{"formula": "Al2O3 (aluminum oxide)", "sg": "Pbca, No. 61", "case": "calculated at 300 K", "xc": "r2SCAN", "cutoff frequency for 50% of the phonon heat transport in 100 nm grains [cm-1]": 183, "cutoff frequency for 90% of the phonon heat transport in 100 nm grains [cm-1]": 403}
{"formula": "MnPS3", "sg": "R-3, No. 148", "case": "calculated at 600 K", "xc": "r²SCAN+rVV10", "cutoff frequency for 50% of the phonon heat transport in 100 nm grains [cm-1]": 58, "cutoff frequency for 90% of the phonon heat transport in 100 nm grains [cm-1]": 112}
{"formula": "Pt-Sn compound Pt2Sn5", "sg": "R-3m, No. 166", "xc": "r2SCAN", "reflectance at 450 nm [%]": 68, "reflectance at 550 nm [%]": 69, "reflectance at 633 nm [%]": 64, "reflectance at 650 nm [%]": 63}
{"formula": "Sr2PdPtSb2 (strontium palladium platinum antimonide)", "sg": "Pc, No. 7", "case": "at the lattice parameters of Sr2PdPtAs2", "xc": "PBEsol", "softest optical mode frequency at q = 0 (negative if unstable) [cm-1]": 30.08}